First-principles data

r2SCAN predicts that CsSiBS₄ (I4̄, #82) has a conventional cell volume (14 atoms) of 370.6 Å³ and a volume per atom of 26.47 Å³.

MS-PBEl predicts that HfPdAgGa (F-43m) has a unit-cell volume of 265.9 Å³ and a number of formula units Z of 4.

PET-MAD-S 1.6 (machine-learned potential) predicts that InSi₂VO₈ (I4̄m2, #119) has a unit cell volume of 243.3 Å³ and a number of formula units Z of 2.

r2SCAN+rVV10 predicts that MgCdZnSe₃ (P1, #1) has a unit cell volume (12 atoms) of 305.9 Å³.